Simulation summary

K4CuP2S8 (P-1) was studied in hybrid DFT (HSE06), where its calculated Eg^dir equals 1.96 eV.

Within DFT (r2SCAN), VFe11Si4 (R-3m) is found to have an electron occupation of the 3d subshell per vanadium atom of 4.0, a band center ε_3d − EF of occupied V states of -2.66 eV, an electron occupation of the 3d subshell per iron atom of 6.9, a band center ε_3d − EF of occupied Fe states of -2.42 eV, an electron occupation of the 3p subshell per silicon atom of 3.2 and a band center ε_3p − EF of occupied Si states of -4.72 eV.

CsNbB2O6 (Pmn21) was studied in DFT (r2SCAN), where its highest linear electro-optical (Pockels) coefficient equals 2.25 pm/V, its maximum n³r equals 13.8 pm/V and its max. EO figure of merit n³r/εr (εr parallel to the field) equals 1.31 pm/V.

KLiRhCl6 (P312) was studied in r²SCAN+rVV10, where its total magnetic moment per atom equals 0.1 Bohr magnetons per atom.

Mg3RhCu2 (P4/mmm) was studied in PET-OMAD-S (machine-learned potential), where its bulk elastic modulus equals 83 GPa.

Within DFT (r2SCAN), the (011) surface plane of ZrVAl (Imma) (outermost layer Zr, subsurface Al) is found to have a work function of 3.9 eV.

Within DFT (PBEsol), the (001) surface plane of cubic TaC (4.4 Å thick) is found to have an E_surf of 2.0 J/m^2. Measurements on TaC (phase not stated) find a mean surface energy of 1.29 J/m² (1373 K).

Zr2AlSe (Cmcm) was studied in DFT (r2SCAN), where its minimum Al–Al interatomic distance equals 2.54 Å and its shortest Zr–Se bond length equals 2.79 Å.

Bi2ZnO6 (P42/mnm) was studied in DFT (r2SCAN), where its DOS at EF with SOC equals 0.04 per eV per atom.

Within HSE06 with spin–orbit coupling, holes in PO2F (P212121) is found to have a thermopower at 900 K for a doping level of 1e+18 cm⁻³ of 876 μV K⁻¹, a thermopower at 900 K for a doping level of 1e+19 cm⁻³ of 678 μV K⁻¹, a thermopower at 900 K for a doping level of 1e+20 cm⁻³ of 480 μV K⁻¹ and a thermopower at 900 K for a doping level of 1e+21 cm⁻³ of 282 μV K⁻¹.

Hf2ReRh (P4/mmm) was studied in DFT (LDA) (remark: without LO-TO splitting), where its top zone-centre optical mode equals 201 1/cm.

Within DFT (PBEsol), Ni8CrIn7 (Fd-3m) (widely separated impurity pair) (remark: doubtful) is found to have a pairwise interaction energy ΔE_int (positive = repulsive) of 0.072 eV.